## silicon dioxide [I-42d], H$_{i}$ center
r2SCAN with HSE06 band edges results
transition level above valence band (+1/0): 4.87 eV
transition level below conduction band (+1/0): 2.84 eV
transition level above valence band (0/-1): 5.09 eV
transition level below conduction band (0/-1): 2.62 eV

## Rb2PbO3 [Cmc21]
r2SCANh, of the electrons alone, at long wavelengths results
birefringence: 0.204
refractive index: 1.816

## In$_{3}$AsSe$_{3}$ [Cm]
r2SCAN+rVV10 results
highest phonon frequency: 253 cm-1
highest longitudinal phonon frequency at gamma: 253 cm-1
mean phonon frequency: 136 cm-1
Debye temperature of the mean phonon frequency: 261 K
widest phonon gap: 23 cm-1
zero point energy: 25.3 meV/atom

## potassium cobalt iridium sulfide (KCoIrS$_{3}$) [P2$_{1}$/m]
r²SCAN results
energy of formation: -0.74 eV/atom

## magnesium ferrite [Imma]
r2SCAN+U results
electron mass (along a): 1.1 m_e
electron mass (along b): 3.2 m_e
electron mass (along c): 17 m_e

## Sr-Ir-Pd-Al compound SrIrPd$_{2}$Al$_{4}$ [R-3m]
r²SCAN results
width of hyperbolic range: 0.00 eV
mean interband ε2 from 800 to 2500 nm: 21

## cobalt hydroxybromide [C2/m]
r2SCAN+U results
Curie Weiss temperature: -16 K

## Fm-3m ThN(100) on C2/c SrAl4O7(001)
r2SCAN+rVV10 results
shortest distance across: 2.27 Å

## Li$_{2}$PbGeSe$_{2}$S$_{2}$ [C2]
r²SCAN results
field gradient Vzz (S): 13.3 ×10²¹ V/m²
field gradient's asymmetry (S): 0.45
quadrupole coupling size (S): 22.2 MHz
highest NQR line (S): 11.5 MHz

## Zr3Ni2Pd2Sb4 [Pm]
r2SCAN + SOC results
remark: The undoped crystal's own electrons and holes change the coefficient by 10 μV/K or more up to 10²¹ per cm³ at 300 K, up to 10²¹ at 600 K and up to 10²¹ at 900 K, and the second set's often at heavier doping and lower temperature too. Those values, of which some even have their sign reversed, hang on the overlap, and on giving electrons and holes the same relaxation time. HSE06 gives these bands no gap
undoped conductivity over relaxation time (best conducting, 300 K): 50 ×10¹⁸ per Ω m s
undoped conductivity over relaxation time (best conducting, 600 K): 53 ×10¹⁸ per Ω m s
undoped conductivity over relaxation time (best conducting, 900 K): 56 ×10¹⁸ per Ω m s
undoped conductivity over relaxation time (second, 300 K): 35 ×10¹⁸ per Ω m s
undoped conductivity over relaxation time (second, 600 K): 34 ×10¹⁸ per Ω m s
undoped conductivity over relaxation time (second, 900 K): 33 ×10¹⁸ per Ω m s

## strontium aluminum rhodium oxide (Sr$_{2}$AlRhO$_{6}$) [Fm-3m]
r²SCAN results
interband ε2 (0.5 eV): 1.6
interband ε2 (0.75 eV): 29
interband ε2 (1 eV): 4.6
interband ε2 (1.25 eV): 0.62
interband ε2 (1.5 eV): 1.2
interband ε2 (2 eV): 2.7

## Sc-Cu-Al compound ScCuAl [P-62m]
r²SCAN results
mean Bader charge (Sc): 1.53 e
mean Bader charge (Cu): -2.12 e
mean Bader charge (Al): 0.59 e

## Cr-Rh-Pt compound CrRh$_{3}$Pt$_{12}$ [P4/mmm]
r²SCAN results
states at the Fermi level per eV per atom of its element (Cr 3d): 1.28
states at the Fermi level per eV per atom of its element (Rh 4d): 1.74
states at the Fermi level per eV per atom of its element (Pt 5d): 1.15

## Mg-Ag-In compound Mg$_{5}$Ag$_{2}$In [I4/mcm]
r²SCAN results
colour CIELAB (L*): 94
colour CIELAB (a*): 0.00
colour CIELAB (b*): 0.00
colour CIELAB (C*): 0.00

## CaC2-type barium peroxide
r²SCAN results
calculated band gap: 2.69 eV

## strontium selenate [Cmcm]
HSEsol results
calculated band gap: 5.99 eV